Computed values

r²SCAN+rVV10 gives Ag3TeSe2 (P21/m) a number of 4d electrons per silver atom in filled states of 9.8, a silver 4d band centre (filled states only, Fermi level at zero) of -4.05 eV, a number of 5s electrons per tellurium atom in filled states of 1.9, a tellurium 5s band centre (filled states only, Fermi level at zero) of -11.20 eV, a number of 5p electrons per tellurium atom in filled states of 4.1 and a tellurium 5p band centre (filled states only, Fermi level at zero) of -3.06 eV.

r²SCAN+U predicts that PuPbLi₂Cl₈ (P1̄, no. 2) has an energy above hull (E_hull) of 30 meV per atom and a ρ_calc of 3.63 g/cm3.

r2SCAN gives GaFe₄Ti (F4̄3m, no. 216) a G-modulus of 84.4 GPa, an elastic modulus (E) of 213 GPa, a Poisson's ratio of 0.26, a ρ_calc of 7.39 g/cm3, a hydrostatic bulk modulus of 149 GPa and a universal anisotropic index of 0.18.

r2SCAN gives Ni₂Mg₃La₄ (P2/m, no. 10) a L* of 81, an a* value of -3, a CIE b* of 6 and a C* of 7.

r2SCAN predicts that Zr₈Sc₂O₁₉ (P4̄m2, no. 115) has a minimum Sc–O interatomic distance of 1.96 Å and a minimum Zr–O interatomic distance of 2.07 Å.

r²SCAN+U predicts that Mn₂SrRb₃F₉ (P3̄m1, no. 164) has a Néel temperature of 15 K, a mean-field transition temperature T_MF of 44 K, a Weiss constant θ of -46 K, a magnon band width of 4.5 meV and a fastest spin-wave speed of 1.7 km s⁻¹.

PBEsol gives KMg4PAs2 (P4/mmm) (at 4 GPa) (remark: doubtful) a hole eff. mass (directional harmonic avg.) of 0.463 m_0.

r²SCAN+rVV10 predicts that TlCuScCl6 (C2) has an energy above hull (E_hull) of 38 meV per atom, an E_coh per atom of 3.70 eV/atom, a ρ_calc of 3.59 g/cm3 and a formation energy with SOC of -1.612 eV/atom.